DFT results

MACE-MPA-0 (machine-learned potential) gives CoPd3SiGe3 [Pm] a volume of the conventional unit cell (8 atoms) of 121.3 Å³ and a volume per atom of 15.16 Å³.

BEEF-vdW predicts that Cs2BaClI3 [Immm] has a cell volume of 821.1 Å³ and a number of atoms in the cell of 14.

HSE predicts that Cd4HgSeTe4 [Cm] has a conventional cell volume (20 atoms) of 680.6 Å³.

HISS gives Au4Cu3 [I4/mmm] (remark: doubtful: it relaxed to a cell whose proportions differ from the given one's by over 8%) a volume of the conventional unit cell of 212.2 Å³ and a number of atoms in the cell of 14.